When In4SbAs3 in Pm-3m is calculated with GFN1-xTB (tight binding), the cell volume V is 167.4 Å³ and the number of formula units Z is 1. We ran TM on ScPtNiGa in P-6m2 and found that its volume of the unit cell (8 atoms) is 124.7 Å³. When CGe4Si in P3m1 is calculated with GFN1-xTB (tight binding), the volume of the conventional unit cell (6 atoms) is 122.1 Å³. When InAlGa4PAs5 in Cm is calculated with GGA-PBEsol, the unit cell volume is 555.6 Å³ and the number of atoms in the cell is 24. We ran HSE on Mg4CdZnO6 in Pm and found that its volume of the conventional unit cell (12 atoms) is 183.6 Å³ and its volume per atom is 15.30 Å³. We ran GGA-PBEsol on InZnSb in R3m and found that its volume of the conventional unit cell (hexagonal axes, Z = 3) is 221.8 Å³. We ran MACE-MPA-0 (machine-learned potential) on AuB4 in R-3m and found that its unit cell volume (hexagonal axes) is 132.9 Å³, its number of atoms in the cell is 15 and its volume per atom is 8.857 Å³. We ran GGA-PBEsol on DyPo in R-3m and found that its unit cell volume (hexagonal axes) is 192.0 Å³ and its number of atoms in the cell is 6. When ordered Sn0.25Ge0.375Si0.375 in Cm is calculated with r2SCAN+rVV10, the unit cell volume (16 atoms) is 390.1 Å³ and the volume per atom is 24.38 Å³. We ran GGA-PBEsol on ZrTiN2 in C2/m and found that its unit-cell volume is 84.43 Å³ and its number of formula units Z is 2. We ran GGA-PBEsol on MgLaGa2 in P4/mmm and found that its volume of the unit cell is 90.08 Å³, its number of atoms in the cell is 4 and its volume per atom is 22.52 Å³. We ran r2SCAN+D3(BJ) on NaZnSb in F-43m and found that its unit cell volume (12 atoms) is 289.7 Å³. When RbLiTa2O6 in R32 is calculated with SevenNet-l3i5 (machine-learned potential), the volume of the unit cell (hexagonal axes, 30 atoms) is 384.5 Å³. When ZrCu2Zn in Fm-3m is calculated with GGA-PBEsol, the cell volume V (Z = 4) is 229.6 Å³. We ran GGA-PBE on TaZn2 in P63/mmc and found that its unit cell volume (12 atoms) is 179.9 Å³. When VO2(ClO2) in Cc is calculated with r2SCAN+rVV10, the cell volume V (Z = 4) is 320.2 Å³.